According to HSE06, O<sub>6</sub>Pd<sub>3</sub>Sc in Cmmm has a maximum absolute local magnetic moment on Pd (atomic-sphere integration) of 0.30 μB.
At the HSE06 level, F<sub>9</sub>HgK<sub>3</sub>Ni<sub>2</sub> in P-3m1 shows a maximum absolute local magnetic moment on Ni (atomic-sphere integration) of 1.74 μB.
At the HSE06 level, CaNi2TeO6 in R3 shows a maximum absolute local magnetic moment on Ni (atomic-sphere integration) of 1.71 μB.
According to HSE06, Li4NiSeO6 in C2 has a maximum absolute local magnetic moment on Ni (atomic-sphere integration) of 1.69 μB.
At the HSE06 level, As<sub>2</sub>BFeO<sub>6</sub> in C2/c shows a maximum absolute local magnetic moment on Fe (atomic-sphere integration) of 4.00 μB.
According to HSE06, K<sub>4</sub>Ni<sub>3</sub>O<sub>6</sub> in P1 has a maximum absolute local magnetic moment on Ni (atomic-sphere integration) of 0.80 μB and a maximum absolute local magnetic moment on O (atomic-sphere integration) of 0.14 μB.
At the HSE06 level, Ag<sub>2</sub>F<sub>6</sub>Fe in C2/m shows a maximum absolute local magnetic moment on Fe (atomic-sphere integration) of 4.07 μB and a maximum absolute local magnetic moment on Ag (atomic-sphere integration) of 0.33 μB.
At the HSE06 level, F<sub>3</sub>Na<sub>2</sub>O<sub>4</sub>SV in P-1 shows a maximum absolute local magnetic moment on V (atomic-sphere integration) of 1.52 μB.
At the HSE06 level, LaMgO<sub>6</sub>Os in P312 shows a maximum absolute local magnetic moment on Os (atomic-sphere integration) of 0.44 μB.
According to HSE06, Co<sub>3</sub>Li<sub>5</sub>O<sub>8</sub> in P1 has a maximum absolute local magnetic moment on Co (atomic-sphere integration) of 0.95 μB.
At the HSE06 level, Ca2Cu(AsO4)2·2H2O in P21/c shows a maximum absolute local magnetic moment on Cu (atomic-sphere integration) of 0.78 μB.
At the HSE06 level, Ca<sub>3</sub>Ir<sub>2</sub>LaMn<sub>2</sub>O<sub>12</sub> in P1 shows a maximum absolute local magnetic moment on Mn (atomic-sphere integration) of 3.33 μB, a maximum absolute local magnetic moment on Ir (atomic-sphere integration) of 0.80 μB and a maximum absolute local magnetic moment on O (atomic-sphere integration) of 0.15 μB.